[DFT-PBE] TaP (space group I4₁md, no. 109): cell volume V (8 atoms) = 127.1 Å³
[DFT-PBEsol] InAlGa2As2Bi2 (space group Pm): volume of the unit cell (8 atoms) = 226.9 Å³, volume per atom = 28.36 Å³
[DFT (r2SCAN)] InGa₄AlP₆ (space group P3m1, no. 156): volume of the unit cell = 254.1 Å³, number of formula units Z = 1
[DFT-PBEsol] Ca₂Pt₅AuAl₄ (space group Cmmm, no. 65): volume of the unit cell (24 atoms) = 424.1 Å³
[DFT-PBEsol] epsilon-Fe₃N: volume of the unit cell (8 atoms) = 76.94 Å³
[HSEsol] BiCu₁₆Hg₇InSi₇Te₃₂ (space group P4̄2m, no. 111): cell volume V (64 atoms) = 1789 Å³
[DFT-PBEsol] MgAgZn₂Se₄ (space group I4̄2m, no. 121): unit cell volume (Z = 2) = 382.3 Å³, volume per atom = 23.90 Å³
[DFT (r2SCAN)] ScZr₂As₃ (space group C2/m, no. 12): unit cell volume = 504.2 Å³, number of atoms in the cell = 24, volume per atom = 21.01 Å³
[DFT (r2SCAN)] Y₂Au₂GeSi (space group P6̄m2, no. 187): cell volume (6 atoms) = 126.0 Å³, volume per atom = 21.00 Å³
[HSEsol] LiAl₃SnSb₂ (space group Imm2, no. 44): unit cell volume = 359.4 Å³, number of formula units Z = 2
[PET-OMat-S (machine-learned potential)] c-BN: volume of the unit cell (Z = 4) = 47.52 Å³
[r²SCAN+D4] Mg₆N₂PSb (space group P4/mmm, no. 123): unit-cell volume (10 atoms) = 151.6 Å³
[DFT-PBEsol] Na2BrI (space group P4/mmm): volume of the conventional unit cell (4 atoms) = 118.8 Å³
[DFT (r2SCAN)] TiTa₂Ru₅B₂ (space group P4/mbm, no. 127): unit cell volume (Z = 2) = 258.2 Å³
[DFT (r2SCAN)] NbRu₃Co₂ (space group P6̄m2, no. 187): volume of the conventional unit cell = 80.89 Å³, number of formula units Z = 1, volume per atom = 13.48 Å³
[DFT (LDA)] Cr₂Pd₃Pt₅ (space group Pm, no. 6) (remark: not the ground state; doubtful): conventional cell volume = 138.6 Å³, number of atoms in the cell = 10, volume per atom = 13.86 Å³
[DFT (LDA)] 3R-MoS₂: unit-cell volume (hexagonal axes, 9 atoms) = 151.8 Å³
[PET-OMat-S (machine-learned potential)] Ru₂Ge (space group P6₃/mmc, no. 194): unit cell volume (6 atoms) = 85.13 Å³
[PET-MAD-S 1.6 (machine-learned potential)] Li₂PtGa (space group F4̄3m, no. 216): volume of the unit cell (16 atoms) = 217.3 Å³
[DFT-PBE] KW3O9 (space group P6mm): conventional cell volume (13 atoms) = 185.7 Å³
[r²SCAN+rVV10] CsI7 (space group Cmcm): unit cell volume (Z = 4) = 1607 Å³, volume per atom = 50.23 Å³
[DFT (r2SCAN)] La₂MgGa (space group Cmcm, no. 63): conventional cell volume = 447.2 Å³, number of atoms in the cell = 16, volume per atom = 27.95 Å³
[DFT-PBEsol] MoMn₂Pt (space group C2/m, no. 12): unit cell volume = 102.9 Å³, number of atoms in the cell = 8
[r²SCAN0] ordered chalcopyrite ZnSnP₂: volume of the conventional unit cell = 358.7 Å³, number of atoms in the cell = 16
[DFT-PBE] U₂Pt₂AuSi (space group Cmcm, no. 63): volume of the unit cell = 446.6 Å³, number of atoms in the cell = 24
[r²SCAN+U+rVV10] VF4 (space group Fdd2): conventional cell volume (160 atoms) = 1915 Å³
[PET-OMat-S (machine-learned potential)] CsYS₂ (space group P6₃/mmc, no. 194): cell volume V (Z = 2) = 234.6 Å³
[DFT (r2SCAN)] Cs₃BiO₄ (space group Imm2, no. 44): unit-cell volume = 445.5 Å³, number of formula units Z = 2
[optB86b-vdW] BiAsTe₃ (space group P2₁/m, no. 11): cell volume (10 atoms) = 327.4 Å³
[DFT (r2SCAN)] ZrPdGe (space group Pnma, no. 62): unit cell volume (Z = 4) = 205.6 Å³
[DFT (r2SCAN)] BaZn₂O₃ (space group Cmcm, no. 63): cell volume = 320.9 Å³, number of formula units Z = 4, volume per atom = 13.37 Å³
[DFT (r2SCAN)] Dy₂Co₂I (space group P6₃/mmc, no. 194): unit cell volume (Z = 2) = 231.3 Å³, volume per atom = 23.13 Å³